{"compound": "C16H14", "space_group": "P21", "method": "r2SCAN+rVV10", "average QTAIM charge of C [e]": -0.05, "average QTAIM charge of H [e]": 0.05}
{"compound": "MgSnO2", "space_group": "Imma", "method": "HSE06+D3", "ρ [g/cc]": 4.428, "mean nearest-neighbour distance [Å]": 2.037, "unit-cell parameter a [Å]": 5.464, "lattice parameter b [Å]": 5.521, "c [Å]": 8.704, "⟨d⟩ from the Mg site to its 4 NNs [Å]": 1.985}
{"compound": "Y3Au2Al(100) slab", "space_group": "P4/mmm", "system": "outermost layer 3 Y, subsurface Au2Al", "method": "r2SCAN meta-GGA", "workfunction [eV]": 3.34}
{"compound": "HfTiN2", "space_group": "I4_1/amd", "method": "r2SCAN meta-GGA", "energy of the highest-frequency phonon mode [meV]": 78}
{"compound": "Nb4GaC2", "space_group": "P6_3/mmc", "method": "r2SCAN meta-GGA", "ρ [g/cc]": 7.73, "energy above the convex hull of competing phases [meV per atom]": 13, "E_coh per atom [eV/atom]": 6.87, "total density of states (TDOS) at EF [per eV per atom]": 0.30}
{"compound": "orthorhombic CaBi2Ta2O9", "method": "r2SCAN meta-GGA", "remark": "signs depend on the cell's orientation", "piezoelectric constant e15 [C/m2]": -0.87, "piezoelectric constant e24 [C/m2]": 3.76, "piezoelectric constant e31 [C/m2]": 1.54, "piezoelectric constant e32 [C/m2]": 2.41, "piezoelectric constant e33 [C/m2]": 3.80}
{"compound": "GaAl3As4", "space_group": "P-43m", "system": "small electron polaron", "method": "r2SCAN meta-GGA", "remark": "no self-trapped carrier was found", "trapping energy [eV]": 0.00}
{"compound": "Al3PSb2", "space_group": "Imm2", "system": "under biaxial strain of +1.5% in the (001) plane", "method": "DFT (PBEsol)", "lowest optical phonon frequency at Γ (imaginary shown as negative) [cm-1]": 64.57, "direction-averaged lattice contribution to the thermal conductivity at 300 K [W m-1 K-1]": 28.63, "average lattice thermal conductivity of the isotopically pure crystal at 300 K [W m-1 K-1]": 29.31}